tetragonal SrAu$_2$F$_8$ (space group I$\bar{4}$)
functional: r²SCAN
average self-force constant of Sr: 90 N/m
average self-force constant of Au: 586 N/m
average self-force constant of F: 149 N/m

monoclinic AsSe$_2$ (space group C2)
functional: r2SCAN+rVV10 and r2SCAN
peak electromechanical coupling k² of the shear thickness mode: 19.2 %
maximum e$_{31}$,f: 0.82 C/m²
highest piezoelectric harvester figure of merit: 3.1 GPa